NbP(103) [I41md] grown on PrSF(001) [P4/nmm] by r2SCAN+rVV10 -> closest atomic contact across the interface 2.21 Å, interface dipole potential 0.20 eV
LaPt2(111) [Fd-3m] grown on As2SO6(001) [P21212] by r2SCAN+rVV10 -> closest atomic contact across the interface 2.24 Å
Fm-3m LuS(100) on Pmc21 AlGaN2(100) [wurtzite (11-20)] by r2SCAN+rVV10 -> closest atomic contact across the interface 2.33 Å, interface dipole potential -0.416 eV
P63/mmc Hf(10-11) on F-43m CdSe(110) by r2SCAN+rVV10 -> closest atomic contact across the interface 2.60 Å, interface dipole potential -0.24 eV
Fm-3m Au(110) on Fm-3m SrF2(110) by r2SCAN+rVV10 -> closest atomic contact across the interface 2.58 Å, interface dipole potential 1.59 eV
Pt(100) [Fm-3m] grown on Bi4Si3O12(100) [I-43d] by r2SCAN+rVV10 -> closest atomic contact across the interface 2.05 Å, interface dipole potential 0.105 eV
Ti(10-10) [P63/mmc] grown on BaSiO3(001) [P212121] by r2SCAN+rVV10 -> closest atomic contact across the interface 2.08 Å, interface dipole potential 3.43 eV
Pnma Pt3Ge2(001) on P63/mmc SrCuAs(0001) by r2SCAN+rVV10 -> closest atomic contact across the interface 2.50 Å, interface dipole potential 2.67 eV
ZrTe(10-10) [P-6m2] grown on PbZrO3(001) [Pbam] by r2SCAN+rVV10 -> closest atomic contact across the interface 3.13 Å, interface dipole potential -0.03 eV
BaMoO3(110) [Pm-3m] grown on La2O3(110) [Ia-3] by r2SCAN+rVV10 -> closest atomic contact across the interface 2.36 Å, interface dipole potential 1.59 eV
V3S(110) [I-42m] grown on BeO2H2(001) [P212121] by r2SCAN+rVV10 -> closest atomic contact across the interface 2.17 Å, interface dipole potential 0.92 eV
C(110) [Fd-3m] grown on ScNbO4(110) [P2/c], lattice match 3 by r2SCAN+rVV10 -> closest atomic contact across the interface 1.46 Å
LiGa(100) [Fd-3m] grown on SiC2N4(100) [Pn-3m] by r2SCAN+rVV10 -> closest atomic contact across the interface 1.97 Å
PtSe2(0001) [P-3m1] grown on SrTiO3(100) [Pm-3m] by r2SCAN+rVV10 -> closest atomic contact across the interface 3.12 Å
CuS2(100) [Pa-3] grown on SrTiO3(100) [Pm-3m] by r2SCAN+rVV10 -> closest atomic contact across the interface 2.68 Å, interface dipole potential -0.616 eV
NbSi2(10-10) [P6222] grown on MgSiN2(100) [Pna21] by r2SCAN+rVV10 -> closest atomic contact across the interface 1.85 Å, interface dipole potential 0.629 eV
CoGe(100) [C2/m] grown on BeSiN2(120) [Pna21] by r2SCAN+rVV10 -> closest atomic contact across the interface 1.99 Å, interface dipole potential 0.0279 eV
YB12(110) [Fm-3m] grown on C(100) [Fd-3m], lattice match 3 by r2SCAN+rVV10 -> closest atomic contact across the interface 1.59 Å, interface dipole potential -0.663 eV
Pm-3m KZnF3(110) on Ima2 Sr2In2O5(100) by r2SCAN+rVV10 -> closest atomic contact across the interface 1.89 Å
I4/mcm Zr2Ni(110) on Cmc21 Al4CO4(110) by r2SCAN+rVV10 -> closest atomic contact across the interface 2.19 Å, interface dipole potential -0.472 eV
GeO2(10-10) [P3121] grown on SrZnO2(001) [Pnma] by r2SCAN+rVV10 -> closest atomic contact across the interface 1.78 Å
Co2FeAl(100) [Fm-3m] grown on BeO(10-10) [P63mc] by r2SCAN+rVV10 -> closest atomic contact across the interface 2.04 Å, interface dipole potential 0.469 eV
InGaSb2(001) [P-4m2] [zincblende (100)] grown on CdSe(100) [F-43m], lattice match 3 by r2SCAN+rVV10 -> minimum atom–atom separation across the interface 2.68 Å
NbSb2(001) [C2/m] grown on CdSnP2(110) [I-42d] by r2SCAN+rVV10 -> closest atomic contact across the interface 2.42 Å, interface dipole potential -1.30 eV